DFT results

r2SCAN meta-GGA run on PbO (lead oxide) (space group R3) finished: bulk modulus = 21 GPa; vs experimental value: PbO (massicot, Pbcm): bulk modulus = 22.7 GPa (single crystal, isothermal, single-crystal XRD compression)
r2SCAN meta-GGA run on Ti₂VPdN (titanium vanadium palladium nitride) (space group P4/mmm) finished: quadrupole coupling size (V) = 10.8 MHz, highest NQR line (V) = 2.31 MHz, field gradient Vzz (N) = -0.89 ×10²¹ V/m², field gradient's asymmetry (N) = 0.00, quadrupole coupling size (N) = 0.442 MHz, highest NQR line (N) = 0.331 MHz
HISS run on LiInSe₂ (lithium indium selenide) (space group R3̄m), (112̄0)-oriented surface, t_film = 11.7 Å finished: surface electron affinity = 3.91 eV
r2SCAN meta-GGA run on intermetallic CoAl₃ (space group Pnma) finished: plasma frequency = 2.73 eV, rms Fermi velocity = 4.07 ×10⁵ m/s, resistivity times mean free path = 28.6 ×10⁻¹⁶ Ω m², lowest plasma frequency = 2.46 eV, highest plasma frequency = 3.02 eV, resistivity times mean free path along best axis = 24.1 ×10⁻¹⁶ Ω m²
r2SCAN+rVV10 run on Sr6GaN2 (space group C2/m) finished: elastic constant (C11) = 52.2 GPa, elastic constant (C12) = 19.6 GPa, elastic constant (C13) = 22.7 GPa, elastic constant (C22) = 59.1 GPa, elastic constant (C23) = 15.4 GPa, elastic constant (C33) = 49.6 GPa
r2SCAN+rVV10 run on TaNi₂Se₆ (tantalum nickel selenide) (space group C2/m) finished: site moments (Ni) = 0.34 μB, site moments (Ta) = 0.13 μB
r2SCAN meta-GGA run on Cs₂RhF₄Cl₂ (space group I4/mmm), neutral Cl self-interstitial, supercell of 36 atoms finished: net spin moment of the cell = 3 μB, largest spin moment on one atom = 0.648 μB
r2SCAN meta-GGA run on Nb₁₂InSb₃ (niobium indium antimonide) (space group Pmmm) finished: mean Bader charge (Nb) = 0.35 e, mean Bader charge (In) = -0.79 e, mean Bader charge (Sb) = -1.15 e
HSE06 hybrid DFT run on non-crystalline Al₂O₃, substitutional P on the O site, mean of the individual site values (remark: this method missed its lab check; a learned potential made the glass) finished: vertical level above valence band (charge 0 to +1) = 0.65 eV, vertical level below conduction band (charge 0 to +1) = 4.82 eV, vertical level above valence band (charge 0 to -1) = 4.54 eV, vertical level below conduction band (charge 0 to -1) = 0.92 eV, vertical level above valence band (charge -1 to 0) = 1.73 eV, vertical level below conduction band (charge -1 to 0) = 3.73 eV
r2SCAN meta-GGA run on ScTe4 (space group P4/mcc) finished: formation energy = -0.65 eV/atom
r2SCAN with HSE06 band edges run on SrGa2O4 (space group P21/c), Ga vacancy, site 4e at 0.3 0.59 0.89 finished: transition level above valence band (0/-1) = 1.97 eV, transition level below conduction band (0/-1) = 2.96 eV, transition level above valence band (-1/-2) = 2.84 eV, transition level below conduction band (-1/-2) = 2.09 eV, transition level above valence band (-2/-3) = 2.91 eV, transition level below conduction band (-2/-3) = 2.02 eV
r2SCAN meta-GGA run on gugiaite (Ca₂BeSi₂O₇) finished: vibrational free energy (50 K) = 90 meV/atom, vibrational free energy (100 K) = 89 meV/atom, vibrational free energy (200 K) = 82 meV/atom, vibrational free energy (298 K) = 70 meV/atom, vibrational free energy (600 K) = 1 meV/atom, vibrational free energy (1000 K) = -142 meV/atom